Simulation summary

Task: estimate the PBEsol on HSE06 bands + SOC result for Ga2AlP2As in I-4m2 (-2.25% biaxial strain in the (001) plane).
Answer: electron mobility averaged over all directions at room temperature 371.6 cm² V⁻¹ s⁻¹, mean μe in the strained plane at room temperature 320.4 cm² V⁻¹ s⁻¹, μe at room temperature (⊥ strained plane) 474.1 cm² V⁻¹ s⁻¹, Tr(μh)/3 at room temperature 449.6 cm² V⁻¹ s⁻¹, in-plane averaged hole mobility μh (strained plane, T = 300 K) 493.8 cm² V⁻¹ s⁻¹ and μh,⊥ (⊥ to strained plane, T = 300 K) 361.3 cm² V⁻¹ s⁻¹